Calculated properties

formula	space group	method	remark	result
ZnV5	No. 65	DFT-HSE06	-	cell volume V (12 atoms) 159.0 Å³
HgZnS2	No. 31	DFT-r2SCAN	-	cell volume V (8 atoms) 188.3 Å³
Zn2Cd3S4Se	No. 160	r2SCAN+D3(BJ)-ATM	-	cell volume V (hexagonal axes) 699.3 Å³; number of atoms in the cell 30
Ga3N2As	No. 156	r2SCAN-L	-	cell volume V (12 atoms) 178.4 Å³; volume per atom 14.87 Å³
AlPt	No. 62	DFT-r2SCAN	doubtful: it relaxed to a cell whose proportions differ from the given one's by over 8%	cell volume V (Z = 4) 124.6 Å³
Sn2Cu9Y	No. 127	DFT-r2SCAN	-	cell volume V (24 atoms) 347.3 Å³
CdMgSrN2	No. 107	DFT-HSE06	-	cell volume V 173.4 Å³; number of atoms in the cell 10
BaK2Si4	No. 46	PET-OMat-S (machine-learned potential)	-	cell volume V (Z = 8) 1741 Å³
Sc4Co3Ag	P4/mmm	DFT-r2SCAN	-	cell volume V (Z = 1) 133.4 Å³
Al3Ga3In2N8	No. 6	DFT-PBEsol	-	cell volume V 191.8 Å³; number of formula units Z 1
LiGaS2	Pmn21	DFT-r2SCAN	-	cell volume V (Z = 2) 161.4 Å³
ZrTiAg	P4/mmm	SevenNet-l3i5 (machine-learned potential)	-	cell volume V 116.1 Å³; number of formula units Z 2
In5Mg3Ir4	No. 215	DFT (LDA)	-	cell volume V (Z = 1) 240.4 Å³
AgSbTe2	No. 164	r2SCAN+rVV10	-	cell volume V (8 atoms) 236.6 Å³
SnAg2BaTe2SSe	No. 1	MACE-MPA-0 (machine-learned potential)	-	cell volume V 250.4 Å³; number of formula units Z 1; volume per atom 31.29 Å³
PdCuTl2Cl6	No. 11	r2SCAN+rVV10	-	cell volume V 638.4 Å³; number of atoms in the cell 20
Au3SeBr	No. 160	r2SCAN+D4	-	cell volume V (hexagonal axes) 402.4 Å³; number of formula units Z 3
HgLi2O2	No. 139	DFT-r2SCAN	-	cell volume V 139.7 Å³; number of formula units Z 2
AgPdMg4	No. 123	DFT-PBEsol	-	cell volume V 110.5 Å³; number of formula units Z 1; volume per atom 18.42 Å³
InY2N	No. 63	PET-MAD-S 1.6 (machine-learned potential)	-	cell volume V 327.0 Å³; number of atoms in the cell 16
Ga2InAsS3	Cm	DFT-r2SCAN	-	cell volume V 336.5 Å³; number of atoms in the cell 14
Y2FeCoGe4	Amm2	DFT-r2SCAN	-	cell volume V 287.5 Å³; number of atoms in the cell 16; volume per atom 17.97 Å³
ZnSr2As2	No. 139	rev-vdW-DF2	-	cell volume V 321.2 Å³; number of formula units Z 2; volume per atom 32.12 Å³
Mo2HfN3	No. 187	DFT-PBEsol	-	cell volume V (12 atoms) 124.5 Å³
Hg2CdSTe2	No. 156	DFT-PBE	-	cell volume V 197.8 Å³; number of formula units Z 1
alpha-Fe	-	DFT (LDA)	-	cell volume V 20.80 Å³; number of atoms in the cell 2; volume per atom 10.40 Å³
Au3CsTe2	No. 164	HSEsol	-	cell volume V (6 atoms) 206.2 Å³
GeS2	No. 122	SevenNet-0+D3(BJ) (machine-learned potential)	doubtful: it relaxed to a cell whose proportions differ from the given one's by over 8%	cell volume V 267.6 Å³; number of atoms in the cell 12
CdRh3	No. 194	DFT-PBEsol	-	cell volume V 117.7 Å³; number of atoms in the cell 8
D022 Al3V	No. 139	DFT-PBEsol	-	cell volume V 115.0 Å³; number of atoms in the cell 8; volume per atom 14.38 Å³
RbKF2	R-3m	SCAN+rVV10	-	cell volume V (hexagonal axes, 12 atoms) 239.6 Å³
K4Na2SbBi	No. 187	revTPSS	-	cell volume V 315.8 Å³; number of formula units Z 1